| crystal | space group | theory | result |
|---|---|---|---|
| BaSr2 | P-3m1 | PBEsol with the coupling to phonons | Sommerfeld coefficient γ 12.05 mJ/(mol K²) |
| triclinic K2B3O4F(BF4)2 | P1 | DFT (PBE) | formation energy -2.77 eV/atom |